Compound	Symmetry	Functional	Remark	Result
LiBeZrAu	F-43m	revTPSS	doubtful	hole conductivity effective mass (directional harmonic mean) 0.440 m0
K2CaSnO4	P2/m	PBEsol	doubtful	hole conductivity effective mass (directional harmonic mean) 1.248 m0
Zn5Se2Te3	I-4m2, no. 119	PBEsol	-	hole conductivity effective mass (directional harmonic mean) 0.196 m0; polycrystalline shear modulus in the Voigt-Reuss-Hill approximation 25.57 GPa; Young's modulus E in the Hill approximation 66.50 GPa; elastic stiffness c11 96.73 GPa; elastic stiffness c12 26.62 GPa
SbAsTe3	Pnma, no. 62	r2SCAN+D3(BJ)-ATM	-	hole conductivity effective mass (directional harmonic mean) 0.280 m0
cesium sodium iridium oxide (Cs2NaIrO6)	Fm-3m, no. 225	r2SCAN	doubtful	hole conductivity effective mass (directional harmonic mean) 4.870 m0
In2YSbTe6	Pm, no. 6	r2SCAN+rVV10	-	hole conductivity effective mass (directional harmonic mean) 0.347 m0
KCe2FeO6	R-3	PBEsol	doubtful: the gap is so narrow that the bands may be inverted	hole conductivity effective mass (directional harmonic mean) 2.651 m0
PdSiSe3	C2/m	GLLB-SC	-	hole conductivity effective mass (directional harmonic mean) 1.189 m0
CsKSe	P4/nmm	rMS-RPBEl	-	hole conductivity effective mass (directional harmonic mean) 2.253 m0; optical transition energy (median) 5.553 eV
C7H5IO2	P21, no. 4	rVV10	-	hole conductivity effective mass (directional harmonic mean) 1.726 m0
rubidium potassium oxide (RbKO2)	C2/c, no. 15	r2SCAN	doubtful	hole conductivity effective mass (directional harmonic mean) 8.309 m0